Calculated properties

- potassium scandium neptunium telluride (K$_3$Sc$_3$NpTe$_8$) (R$\bar{3}$m): r²SCAN+rVV10 shifted to the HSE06 gap refractive index extrapolated to infinite wavelength 2.72, ε$_{inf}$ 7.41, RI at 589 nm 3.12, zero-frequency electronic birefringence Δn(0) 0.379, Δn(589 nm) 0.546, direct optical absorption onset E$_{onset}$ at 1 μm⁻¹ 1.74 eV
- silver selenate (Fddd): r²SCAN shifted to the HSE06 gap refractive index extrapolated to infinite wavelength 1.93, ε$_{inf}$ 3.71, RI at 589 nm 1.99, zero-frequency electronic birefringence Δn(0) 0.021, Δn(589 nm) 0.025, direct optical absorption onset E$_{onset}$ at 1 μm⁻¹ 2.78 eV
- Bi$_2$Te$_2$BrCl (P3m1): r²SCAN shifted to the HSE06 gap+SOC refractive index extrapolated to infinite wavelength 3.35, ε$_{inf}$ 11.2, RI at 589 nm 3.58, zero-frequency electronic birefringence Δn(0) 0.605, Δn(589 nm) 0.380, direct optical absorption onset E$_{onset}$ at 1 μm⁻¹ 0.88 eV
- FeO(SO4) (C2/c): r²SCAN+U shifted to the HSE06 gap refractive index extrapolated to infinite wavelength 2.34, ε$_{inf}$ 5.49, RI at 589 nm 2.92, zero-frequency electronic birefringence Δn(0) 0.918, Δn(589 nm) 1.645, direct optical absorption onset E$_{onset}$ at 1 μm⁻¹ 1.90 eV